* TaNiAs (tantalum nickel arsenide) (No. 62): r²SCAN with spin–orbit coupling (remark: The undoped crystal's own electrons and holes change the coefficient by 10 μV/K or more up to 10²¹ per cm³ at 300 K, up to 10²¹ at 600 K and up to 10²¹ at 900 K, and the second set's often at heavier doping and lower temperature too. Those values hang on the overlap, and on giving electrons and holes the same relaxation time. r2SCAN can close a real gap. HSE06 gives these bands no gap) Seebeck coefficient along a at zero doping and T = 300 K 24 μV/K, Seebeck coefficient along a at zero doping and T = 600 K 18 μV/K, Seebeck coefficient along a at zero doping and T = 900 K 9 μV/K, intrinsic Seebeck coefficient along the b axis at 300 K 17 μV/K, intrinsic Seebeck coefficient along the b axis at 600 K 1 μV/K, intrinsic Seebeck coefficient along the b axis at 900 K -9 μV/K
* LaCoAl4 (Pmma): HSE06 with spin–orbit coupling thermopower S (undoped, T = 300 K) -11 μV/K, thermopower S (undoped, T = 600 K) -14 μV/K, thermopower S (undoped, T = 900 K) -12 μV/K
* Bi1 Sb7 Te12 (No. 12): r²SCAN with spin–orbit coupling (remark: The undoped crystal's own electrons and holes change the coefficient by 10 μV/K or more up to 10¹⁸ per cm³ at 300 K, up to 10¹⁹ at 600 K and up to 10²⁰ at 900 K, and the second set's often at heavier doping and lower temperature too. Those values hang on the gap, and on giving electrons and holes the same relaxation time. r2SCAN usually makes a gap too narrow. In the DFT code and without spin-orbit coupling, HSE06 gives these bands a gap of 0.48 eV) undoped Seebeck coefficient along the best-conducting direction at 300 K 24 μV/K, undoped Seebeck coefficient along the best-conducting direction at 600 K 22 μV/K, undoped Seebeck coefficient along the best-conducting direction at 900 K 22 μV/K, intrinsic thermopower along the second most conductive direction at 300 K 19 μV/K, intrinsic thermopower along the second most conductive direction at 600 K 22 μV/K, intrinsic thermopower along the second most conductive direction at 900 K 23 μV/K
* chalcopyrite BeSiP2: r²SCAN with spin–orbit coupling Seebeck coefficient along a at zero doping and T = 900 K -56 μV/K, thermoelectric power of the undoped crystal parallel to the c axis at 900 K -70 μV/K
* Zr2RuPdSb2 (zirconium ruthenium palladium antimonide) (No. 122): HSE06 with spin–orbit coupling Seebeck coefficient along a at zero doping and T = 600 K -48 μV/K, Seebeck coefficient along a at zero doping and T = 900 K -61 μV/K, thermoelectric power of the undoped crystal parallel to the c axis at 600 K 258 μV/K, thermoelectric power of the undoped crystal parallel to the c axis at 900 K 147 μV/K
* S1 Sc2 Si1 (No. 166): r²SCAN with spin–orbit coupling (remark: The undoped crystal's own electrons and holes change the coefficient by 10 μV/K or more up to 10²¹ per cm³ at 300 K, up to 10²¹ at 600 K and up to 10²¹ at 900 K, and the second set's often at heavier doping and lower temperature too. Those values, of which some even have their sign reversed, hang on the overlap, and on giving electrons and holes the same relaxation time. r2SCAN can close a real gap. HSE06 gives these bands no gap) thermopower S (undoped, T = 300 K) -5 μV/K, thermopower S (undoped, T = 600 K) -11 μV/K, thermopower S (undoped, T = 900 K) -16 μV/K
* LaPdAs (lanthanum palladium arsenide) (No. 194): r²SCAN with spin–orbit coupling (remark: The undoped crystal's own electrons and holes change the coefficient by 10 μV/K or more up to 10²⁰ per cm³ at 300 K, up to 10²⁰ at 600 K and up to 10²⁰ at 900 K, and the second set's often at heavier doping and lower temperature too. Those values, of which some even have their sign reversed, hang on the overlap, and on giving electrons and holes the same relaxation time. r2SCAN can close a real gap. HSE06 gives these bands no gap) Seebeck coefficient along a at zero doping and T = 300 K -8 μV/K, Seebeck coefficient along a at zero doping and T = 600 K 6 μV/K, Seebeck coefficient along a at zero doping and T = 900 K 20 μV/K, thermoelectric power of the undoped crystal parallel to the c axis at 300 K -9 μV/K, thermoelectric power of the undoped crystal parallel to the c axis at 600 K -62 μV/K, thermoelectric power of the undoped crystal parallel to the c axis at 900 K -100 μV/K
* YIr4B4 (yttrium iridium boride) (No. 86): HSE06 with spin–orbit coupling thermopower S (undoped, T = 300 K) 10 μV/K, thermopower S (undoped, T = 600 K) 12 μV/K, thermopower S (undoped, T = 900 K) 14 μV/K
* rhombohedral bismuth iodide: r²SCAN with spin–orbit coupling thermopower S (undoped, T = 900 K) -477 μV/K
* diindium pentatelluride(I) (No. 9): HSE06 with spin–orbit coupling thermopower S (undoped, T = 600 K) -251 μV/K, thermopower S (undoped, T = 900 K) -199 μV/K
* SrIn2 intermetallic (No. 194): r²SCAN with spin–orbit coupling (remark: The undoped crystal's own electrons and holes change the coefficient by 10 μV/K or more up to 10²⁰ per cm³ at 300 K, up to 10²⁰ at 600 K and up to 10²⁰ at 900 K, and the second set's often at heavier doping and lower temperature too. Those values, of which some even have their sign reversed, hang on the overlap, and on giving electrons and holes the same relaxation time. r2SCAN can close a real gap. HSE06 gives these bands no gap) thermopower S (undoped, T = 300 K) -21 μV/K, thermopower S (undoped, T = 600 K) -45 μV/K, thermopower S (undoped, T = 900 K) -58 μV/K
* Cu2CdSiS4 (Pmn21): r²SCAN with spin–orbit coupling Seebeck coefficient along a at zero doping and T = 900 K -525 μV/K, intrinsic Seebeck coefficient along the b axis at 900 K -702 μV/K, thermoelectric power of the undoped crystal parallel to the c axis at 900 K -658 μV/K
* Bi1 O1 S1 (No. 139): HSE06 with spin–orbit coupling Seebeck coefficient along a at zero doping and T = 600 K -130 μV/K, Seebeck coefficient along a at zero doping and T = 900 K -86 μV/K, thermoelectric power of the undoped crystal parallel to the c axis at 600 K -16 μV/K, thermoelectric power of the undoped crystal parallel to the c axis at 900 K -91 μV/K
* AgInHfS4 (Imma): r²SCAN with spin–orbit coupling (remark: The undoped crystal's own electrons and holes change the coefficient by 10 μV/K or more up to 10¹⁸ per cm³ at 900 K, and the second set's often at heavier doping and lower temperature too. Those values hang on the gap, and on giving electrons and holes the same relaxation time. r2SCAN usually makes a gap too narrow. HSE06 gives these bands a gap of 1.55 eV) Seebeck coefficient along a at zero doping and T = 600 K 24 μV/K, Seebeck coefficient along a at zero doping and T = 900 K 4 μV/K, intrinsic Seebeck coefficient along the b axis at 600 K -529 μV/K, intrinsic Seebeck coefficient along the b axis at 900 K -326 μV/K, thermoelectric power of the undoped crystal parallel to the c axis at 600 K -481 μV/K, thermoelectric power of the undoped crystal parallel to the c axis at 900 K -359 μV/K
* 3R-tungsten diselenide (No. 160): r²SCAN with spin–orbit coupling (remark: The undoped crystal's own electrons and holes change the coefficient by 10 μV/K or more up to 10¹⁸ per cm³ at 900 K, and the second set's often at heavier doping and lower temperature too. Those values hang on the gap, and on giving electrons and holes the same relaxation time. r2SCAN usually makes a gap too narrow. HSE06 gives these bands a gap of 1.36 eV) Seebeck coefficient along a at zero doping and T = 600 K -118 μV/K, Seebeck coefficient along a at zero doping and T = 900 K -54 μV/K, thermoelectric power of the undoped crystal parallel to the c axis at 600 K -350 μV/K, thermoelectric power of the undoped crystal parallel to the c axis at 900 K -281 μV/K
* Cd2SeS (P3m1): r²SCAN with spin–orbit coupling thermopower S (undoped, T = 600 K) -747 μV/K, thermopower S (undoped, T = 900 K) -504 μV/K
* BaCuN (barium copper nitride) (No. 15): r²SCAN with spin–orbit coupling (remark: The undoped crystal's own electrons and holes change the coefficient by 10 μV/K or more up to 10²⁰ per cm³ at 300 K, up to 10²⁰ at 600 K and up to 10²¹ at 900 K, and the second set's often at heavier doping and lower temperature too. Those values, of which some even have their sign reversed, hang on the gap, and on giving electrons and holes the same relaxation time. r2SCAN can close a real gap. HSE06 gives these bands a gap of 0.55 eV) intrinsic thermopower along the third most conductive direction at 300 K -42 μV/K, intrinsic thermopower along the third most conductive direction at 600 K -64 μV/K, intrinsic thermopower along the third most conductive direction at 900 K -85 μV/K
* hexagonal Rb3Bi: r²SCAN with spin–orbit coupling (remark: The undoped crystal's own electrons and holes change the coefficient by 10 μV/K or more up to 10²⁰ per cm³ at 300 K, up to 10²¹ at 600 K and up to 10²¹ at 900 K, and the second set's often at heavier doping and lower temperature too. Those values, of which some even have their sign reversed, hang on the overlap, and on giving electrons and holes the same relaxation time. r2SCAN can close a real gap. HSE06 gives these bands no gap) thermopower S (undoped, T = 300 K) -52 μV/K, thermopower S (undoped, T = 600 K) -70 μV/K, thermopower S (undoped, T = 900 K) -80 μV/K
* BiAs2S4 (P1): HSE06 with spin–orbit coupling undoped Seebeck coefficient along the best-conducting direction at 900 K -408 μV/K, intrinsic thermopower along the second most conductive direction at 900 K -120 μV/K, intrinsic thermopower along the third most conductive direction at 900 K 371 μV/K
* CaPt3O6 (calcium platinum oxide) (No. 65): r²SCAN with spin–orbit coupling (remark: The undoped crystal's own electrons and holes change the coefficient by 10 μV/K or more up to 10¹⁸ per cm³ at 300 K, up to 10²⁰ at 600 K and up to 10²⁰ at 900 K, and the second set's often at heavier doping and lower temperature too. Those values hang on the gap, and on giving electrons and holes the same relaxation time. r2SCAN usually makes a gap too narrow. HSE06 gives these bands a gap of 1.02 eV) thermoelectric power of the undoped crystal parallel to the c axis at 300 K 517 μV/K, thermoelectric power of the undoped crystal parallel to the c axis at 600 K 313 μV/K, thermoelectric power of the undoped crystal parallel to the c axis at 900 K 225 μV/K
* SiSe (Cmc21): r²SCAN with spin–orbit coupling (remark: The undoped crystal's own electrons and holes change the coefficient by 10 μV/K or more up to 10¹⁸ per cm³ at 600 K and up to 10¹⁹ at 900 K, and the second set's often at heavier doping and lower temperature too. Those values, of which some even have their sign reversed, hang on the gap, and on giving electrons and holes the same relaxation time. r2SCAN usually makes a gap too narrow. HSE06 gives these bands a gap of 1.01 eV) thermopower S (undoped, T = 300 K) -412 μV/K, thermopower S (undoped, T = 600 K) -194 μV/K, thermopower S (undoped, T = 900 K) -135 μV/K
* ReP3 (Pnma): r²SCAN with spin–orbit coupling (remark: The undoped crystal's own electrons and holes change the coefficient by 10 μV/K or more up to 10¹⁸ per cm³ at 300 K, up to 10²⁰ at 600 K and up to 10²⁰ at 900 K, and the second set's often at heavier doping and lower temperature too. Those values, of which some even have their sign reversed, hang on the gap, and on giving electrons and holes the same relaxation time. r2SCAN usually makes a gap too narrow) Seebeck coefficient along a at zero doping and T = 900 K -1 μV/K, intrinsic Seebeck coefficient along the b axis at 600 K -180 μV/K, intrinsic Seebeck coefficient along the b axis at 900 K -154 μV/K
* Ba2ZnBiP (barium zinc bismuth phosphide) (No. 11): r²SCAN with spin–orbit coupling (remark: The undoped crystal's own electrons and holes change the coefficient by 10 μV/K or more up to 10¹⁸ per cm³ at 600 K and up to 10¹⁹ at 900 K, and the second set's often at heavier doping and lower temperature too. Those values hang on the gap, and on giving electrons and holes the same relaxation time. r2SCAN usually makes a gap too narrow. HSE06 gives these bands a gap of 0.64 eV) undoped Seebeck coefficient along the best-conducting direction at 300 K 564 μV/K, undoped Seebeck coefficient along the best-conducting direction at 600 K 285 μV/K, undoped Seebeck coefficient along the best-conducting direction at 900 K 188 μV/K, intrinsic thermopower along the second most conductive direction at 300 K -192 μV/K, intrinsic thermopower along the second most conductive direction at 600 K -101 μV/K, intrinsic thermopower along the second most conductive direction at 900 K -66 μV/K
* 2H-tin(IV) sulfide: r²SCAN with spin–orbit coupling Seebeck coefficient along a at zero doping and T = 900 K -747 μV/K, thermoelectric power of the undoped crystal parallel to the c axis at 900 K 343 μV/K
* SrCaSn (Pnma): r²SCAN with spin–orbit coupling (remark: The undoped crystal's own electrons and holes change the coefficient by 10 μV/K or more up to 10¹⁸ per cm³ at 600 K and up to 10¹⁹ at 900 K, and the second set's often at heavier doping and lower temperature too. Those values, of which some even have their sign reversed, hang on the gap, and on giving electrons and holes the same relaxation time. r2SCAN usually makes a gap too narrow. HSE06 gives these bands a gap of 0.64 eV) thermoelectric power of the undoped crystal parallel to the c axis at 300 K -603 μV/K, thermoelectric power of the undoped crystal parallel to the c axis at 600 K -468 μV/K, thermoelectric power of the undoped crystal parallel to the c axis at 900 K -409 μV/K
* AgGaSnTe4 (silver gallium tin telluride) (No. 82): HSE06 with spin–orbit coupling Seebeck coefficient along a at zero doping and T = 600 K 148 μV/K, Seebeck coefficient along a at zero doping and T = 900 K 57 μV/K, thermoelectric power of the undoped crystal parallel to the c axis at 600 K -244 μV/K, thermoelectric power of the undoped crystal parallel to the c axis at 900 K -131 μV/K
* BaCuAs (P63/mmc): r²SCAN with spin–orbit coupling (remark: The undoped crystal's own electrons and holes change the coefficient by 10 μV/K or more up to 10²⁰ per cm³ at 300 K, up to 10²⁰ at 600 K and up to 10²⁰ at 900 K, and the second set's often at heavier doping and lower temperature too. Those values, of which some even have their sign reversed, hang on the overlap, and on giving electrons and holes the same relaxation time. r2SCAN can close a real gap. HSE06 gives these bands a gap of 0.10 eV) thermopower S (undoped, T = 300 K) -2 μV/K, thermopower S (undoped, T = 600 K) 4 μV/K
* Pt1 Sb1 Si1 (No. 61): r²SCAN with spin–orbit coupling (remark: The undoped crystal's own electrons and holes change the coefficient by 10 μV/K or more up to 10¹⁸ per cm³ at 300 K, up to 10¹⁹ at 600 K and up to 10²⁰ at 900 K, and the second set's often at heavier doping and lower temperature too. Those values hang on the gap, and on giving electrons and holes the same relaxation time. HSE06 gives these bands a gap of 0.40 eV) Seebeck coefficient along a at zero doping and T = 300 K 81 μV/K, Seebeck coefficient along a at zero doping and T = 600 K 94 μV/K, Seebeck coefficient along a at zero doping and T = 900 K 80 μV/K, intrinsic Seebeck coefficient along the b axis at 300 K 291 μV/K, intrinsic Seebeck coefficient along the b axis at 600 K 162 μV/K, intrinsic Seebeck coefficient along the b axis at 900 K 98 μV/K
* Ga2Te5 (I4/m): r²SCAN with spin–orbit coupling (remark: The undoped crystal's own electrons and holes change the coefficient by 10 μV/K or more up to 10¹⁸ per cm³ at 900 K, and the second set's often at heavier doping and lower temperature too. Those values hang on the gap, and on giving electrons and holes the same relaxation time. r2SCAN usually makes a gap too narrow. HSE06 gives these bands a gap of 1.44 eV) Seebeck coefficient along a at zero doping and T = 600 K -51 μV/K, Seebeck coefficient along a at zero doping and T = 900 K -7 μV/K, thermoelectric power of the undoped crystal parallel to the c axis at 600 K -918 μV/K, thermoelectric power of the undoped crystal parallel to the c axis at 900 K -638 μV/K
* alpha-disodium disulfide: HSE06 with spin–orbit coupling thermopower S (undoped, T = 900 K) -692 μV/K
* S2 Sb1 (No. 12): HSE06 with spin–orbit coupling thermopower S (undoped, T = 900 K) -304 μV/K
* As1 Ba2 Mg1 Sb1 (No. 36): HSE06 with spin–orbit coupling Seebeck coefficient along a at zero doping and T = 600 K -458 μV/K, Seebeck coefficient along a at zero doping and T = 900 K -371 μV/K, intrinsic Seebeck coefficient along the b axis at 600 K 123 μV/K, intrinsic Seebeck coefficient along the b axis at 900 K 63 μV/K, thermoelectric power of the undoped crystal parallel to the c axis at 900 K -158 μV/K